Computed values

Compound	Symmetry	Functional	Result
RhCrBr6	C2, #5	r2SCAN + SOC	Cr orbital moment for magnetization along the b axis 0.012 μ_B; Rh orbital moment for magnetization along the b axis -0.002 μ_B
VCs2F4	I4/mmm, #139	r2SCAN + SOC	orbital magnetic moment of vanadium with spins along c -0.027 μ_B; m_orb(V) for M ∥ [110] -0.026 μ_B
TaNbV2O6	R3	r2SCAN + SOC	orbital moment of Nb with magnetisation in the [1 −0.44 −0.50] direction -0.081 μ_B; orbital moment of Nb with magnetisation in the [0.65 1 −0.04] direction -0.049 μ_B
TlMnVCl6	C2	r2SCAN + SOC	V orbital moment for magnetization along the b axis -0.036 μ_B
Co4FeMn5	P4/mmm, #123	r2SCAN + SOC	orbital magnetic moment of iron with spins along c 0.056 μ_B
CoS2O8	C2/m, #12	r2SCAN + SOC	orbital moment of Co with magnetisation in the [1 0 −0.47] direction 0.039 μ_B; Co orbital moment for magnetization along the b axis 0.016 μ_B
IrCoMnNb	Pmmm, #47	r2SCAN + SOC	orbital magnetic moment of niobium with spins along c 0.007 μ_B; orbital magnetic moment of cobalt with spins along c 0.054 μ_B
Mn4CoRu3	P4/mmm	r2SCAN + SOC	orbital contribution to the Co magnetic moment with spins oriented along the a axis 0.043 μ_B
Na2CaVCl6	R3	r2SCAN + SOC	orbital magnetic moment of vanadium with spins along c -0.025 μ_B; orbital contribution to the V magnetic moment with spins oriented along the a axis -0.025 μ_B
ZnCu2Mn	Fm-3m, #225	r2SCAN + SOC	orbital contribution to the Mn magnetic moment with spins oriented along the a axis 0.005 μ_B; orbital contribution to the Cu magnetic moment with spins oriented along the a axis 0.005 μ_B
AgPt6V	P4/mmm, #123	r2SCAN + SOC	orbital magnetic moment of vanadium with spins along c 0.076 μ_B; orbital contribution to the V magnetic moment with spins oriented along the a axis 0.090 μ_B
PtFe2	Immm, #71	r2SCAN + SOC	orbital contribution to the Pt magnetic moment with spins oriented along the a axis 0.098 μ_B
Pd2Ni5	Ibam, #72	r2SCAN + SOC	orbital magnetic moment of palladium with spins along c 0.024 μ_B
VTiN2	P4/mmm, #123	r2SCAN + SOC	orbital contribution to the V magnetic moment with spins oriented along the a axis -0.019 μ_B
CrHf2B2	P4/mbm, #127	r2SCAN + SOC	orbital magnetic moment of chromium with spins along c -0.055 μ_B; m_orb(Cr) for M ∥ [110] -0.069 μ_B
CuFeLaC	P4/nmm, #129	r2SCAN + SOC	m_orb(Fe) for M ∥ [110] 0.032 μ_B